Computed values

With DFT-r2SCAN, we obtain for Co6BP [C2] a mean Bader charge on cobalt atoms of 0.17 e, a mean Bader charge on boron atoms of -0.43 e and a mean Bader charge on phosphorus atoms of -0.60 e. Calculations on amorphous Ga78Sn22 oxide with r2SCAN+rVV10 (remark: a learned potential made the glass; this method failed its lab check; its conductivities tend to be low) yield a thermal conductivity (Allen-Feldman, 100 K) of 0.465 W/(m·K), a thermal conductivity (Allen-Feldman, 150 K) of 0.626 W/(m·K), a thermal conductivity (Allen-Feldman, 200 K) of 0.735 W/(m·K), a thermal conductivity (Allen-Feldman, 250 K) of 0.812 W/(m·K), a thermal conductivity (Allen-Feldman, 400 K) of 0.932 W/(m·K) and a thermal conductivity (Allen-Feldman, 500 K) of 0.969 W/(m·K). Calculations on MnPd6Zn3 [P21/m] with DFT-r2SCAN yield a closest Pd–Zn contact distance of 2.56 Å, a closest Mn–Pd contact distance of 2.70 Å and a dNN(Pd–Pd) of 2.71 Å. Calculations on Ce4FeBi2 [I4/mmm, #139] with r2SCAN+rVV10 yield a ρ × λ (worst axis) of 61.1 ×10⁻¹⁶ Ω m² and a degree of spin polarization of the current of -10 %. Calculations on tribarium tungstate [R-3, #148] with DFT-r2SCAN yield a highest zone-center phonon frequency of the computed cell of 766.7 cm^-1. With HSE06+D3, we obtain for SrSnS3 [Pnma, #62] a net spin moment of 0.00 μB/atom. Calculations on a freestanding sheet of FeNb2S6 [C2/m, #12] (number of layers: 2) with r2SCAN+rVV10 yield a WF of 5.59 eV. Calculations on a hafnium dopant on a niobium site in Nb4Mo5 [I4/mmm, #139] (1 out of 12) with PET-OMAD-S (machine-learned potential) yield an energy of substitution of 0.21 eV.